Calculations on cubic Hf3SnO8 (P-43m, No. 215) with revTPSS yield a volume of the unit cell of 132.7 Å³, a number of formula units Z of 1 and a volume per atom of 11.06 Å³.

Calculations on low quartz (SiO2) with SevenNet-0 (machine-learned potential) yield a volume of the unit cell (Z = 3) of 120.4 Å³.

Calculations on rhombohedral ordered Sn0.1875Si0.3125Ge0.5 (R3m, No. 160) with DFT-PBEsol yield a volume of the unit cell (hexagonal axes, 48 atoms) of 1145 Å³.

Calculations on hexagonal ScNiP (P-6m2, No. 187) with DFT (r2SCAN) yield a volume of the unit cell (Z = 1) of 44.40 Å³.

Calculations on orthorhombic YIn (Cmcm, No. 63) with DFT (r2SCAN) yield a volume of the unit cell of 226.6 Å³ and a number of atoms in the cell of 8.

Calculations on cubic TiMnCoGa (F-43m, No. 216) with DFT (r2SCAN) (remark: doubtful) yield a volume of the unit cell of 216.7 Å³ and a number of formula units Z of 4.

Calculations on monoclinic Pu2NBr3 (C2/m, No. 12) with r²SCAN+rVV10 yield a volume of the unit cell (24 atoms) of 625.0 Å³.

With DFT (LDA), we obtain for monoclinic CaHfH6 (C2/m, No. 12) a volume of the unit cell of 118.6 Å³ and a number of atoms in the cell of 16.

With r²SCAN+D3(BJ)-ATM, we obtain for orthorhombic Ta3TiW4 (Cmmm, No. 65) a volume of the unit cell (Z = 2) of 263.5 Å³.

Calculations on tetragonal Sr4ZnCdSi4O2S12 (P-4, No. 81) with DFT-PBEsol yield a volume of the unit cell (24 atoms) of 535.2 Å³.

With DFT-PBEsol, we obtain for tetragonal ScAl2Si (I-4m2, No. 119) a volume of the unit cell (Z = 2) of 129.5 Å³.

Calculations on rhombohedral ordered Sn0.25Si0.75 (R3m, No. 160) with GFN1-xTB (tight binding) yield a volume of the unit cell (hexagonal axes, 12 atoms) of 289.5 Å³.

Calculations on Cs4BeP2 (R-3m) with hybrid DFT (HSE06) yield a volume of the unit cell (hexagonal axes) of 859.1 Å³, a number of formula units Z of 3 and a volume per atom of 40.91 Å³.

Calculations on monoclinic CsAlS2 (C2/c, No. 15) with DFT-PBE yield a volume of the unit cell of 521.4 Å³ and a number of formula units Z of 4.

Calculations on triclinic Rb4In2S5 (P-1, No. 2) with r²SCAN+rVV10 yield a volume of the unit cell (Z = 2) of 684.9 Å³.

Calculations on monoclinic RbTaP2O8 (C2/m, No. 12) with DFT-PBEsol yield a volume of the unit cell (Z = 2) of 383.8 Å³.

Calculations on rhombohedral Co3Pb2S2 (R-3m, No. 166) with DFT-PBEsol yield a volume of the unit cell (hexagonal axes) of 338.1 Å³ and a number of atoms in the cell of 21.

Calculations on trigonal TaPF (P3m1, No. 156) with DFT (LDA) yield a volume of the unit cell of 46.35 Å³, a number of atoms in the cell of 3 and a volume per atom of 15.45 Å³.

With DFT-PBEsol, we obtain for Ti4AlSiC2 (P-6m2) a volume of the unit cell of 104.8 Å³ and a number of atoms in the cell of 8.

With DFT (r2SCAN), we obtain for tetragonal Zn4BeS5 (I-4m2, No. 119) a volume of the unit cell (Z = 2) of 369.6 Å³ and a volume per atom of 18.48 Å³.

With hybrid DFT (HSE06), we obtain for monoclinic Au3Cu2Ag (C2/m, No. 12) a volume of the unit cell of 189.5 Å³, a number of atoms in the cell of 12 and a volume per atom of 15.80 Å³.

Calculations on Ge4SSe3 (Pm) with rev-vdW-DF2 yield a volume of the unit cell (8 atoms) of 182.6 Å³.

Calculations on Ca3SeTe2 (P-3m1) with DFT-PBEsol yield a volume of the unit cell of 174.5 Å³ and a number of atoms in the cell of 6.

Calculations on SrRu3Sn6 (Cmcm) with DFT (r2SCAN) yield a volume of the unit cell (Z = 4) of 934.0 Å³.